First-principles data

LDA+U run on BaCa2CuSi2O8 (No. 164) finished: unit-cell volume (Z = 1) = 166.8 Å³, volume per atom = 11.91 Å³
GFN1-xTB (tight binding) run on Al5PAs4 (R-3m) finished: unit-cell volume (hexagonal axes) = 499.0 Å³, number of formula units Z = 3, volume per atom = 16.63 Å³
LDA run on spinel Sc2CdS4 finished: unit-cell volume = 1184 Å³, number of atoms in the cell = 56, volume per atom = 21.15 Å³
PBEsol run on HfMn2 (No. 194) finished: unit-cell volume (12 atoms) = 162.3 Å³, volume per atom = 13.52 Å³
r2SCAN run on Ti2Ta2C3 (C2/m) finished: unit-cell volume = 167.0 Å³, number of atoms in the cell = 14
HSE06 run on CaAu2SiSTe3 (Cm) finished: unit-cell volume (16 atoms) = 458.5 Å³
PBEsol run on BaCaAg2P2 (No. 164) finished: unit-cell volume = 134.8 Å³, number of atoms in the cell = 6
r2SCAN run on Sr2Pb2S2TeSe (No. 6) finished: unit-cell volume = 242.5 Å³, number of formula units Z = 1
r2SCAN run on CaBi2 (No. 65) finished: unit-cell volume = 376.1 Å³, number of atoms in the cell = 12
r2SCAN run on TiAl5 (No. 38) finished: unit-cell volume (Z = 2) = 191.3 Å³
PET-MAD-S 1.6 (machine-learned potential) run on barium chromate (No. 88) finished: unit-cell volume (Z = 4) = 374.3 Å³, volume per atom = 15.59 Å³
PBE+U run on Gd2NiGa10 (I4/mmm) finished: unit-cell volume = 491.9 Å³, number of atoms in the cell = 26, volume per atom = 18.92 Å³